Simulation summary

DFT-r2SCAN predicts that cubic CsClO4 (space group F-43m) has a calculated minimum direct band gap of 6.29 eV.
HSEsol gives RbAgTe (space group P4/nmm) a calculated minimum direct band gap of 1.54 eV, a density ρ of 5.60 g/cc and an energy relative to the most stable decomposition products of 32 meV/atom.
r²SCAN+U predicts that BaCr2O4 (space group Fd-3m) has a calculated minimum direct band gap of 2.77 eV.
DFT-r2SCAN gives Na6MgCl8 (space group Fm-3m) a calculated minimum direct band gap of 6.08 eV.
optB86b-vdW predicts that IrTeBr (space group Pnma) has a calculated minimum direct band gap of 0.48 eV.
HSE06+D3 gives K2O (space group Fm-3m) a calculated minimum direct band gap of 4.01 eV, a density ρ of 2.58 g/cc and an energy relative to the most stable decomposition products of -247 meV/atom. As measured, it has a density of 2.32 g/cm³ (cubic, 298 K).
DFT-HSE06 predicts that CsTl2O2F3 (space group R-3m) has a calculated minimum direct band gap of 1.68 eV.
DFT-r2SCAN gives Mn7O8 (space group Fm-3m) a calculated minimum direct band gap of 1.04 eV.